DFT results

r2SCAN gives BaCaZr2O6 (barium calcium zirconium oxide) in Imm2 a unit cell volume of 279.6 Å³ and a number of formula units Z of 2.

PET-OMAD-S (machine-learned potential) predicts that Na2InGaSe4 (sodium indium gallium selenide) in I-4 has a conventional cell volume of 447.6 Å³ and a number of formula units Z of 2.

revPBE gives Pb2SeTe in P3m1 a cell volume of 169.9 Å³, a number of atoms in the cell of 4 and a volume per atom of 42.48 Å³.

r2SCAN gives Be2S3SeZn2 in Cm a unit cell volume of 281.2 Å³ and a number of atoms in the cell of 16.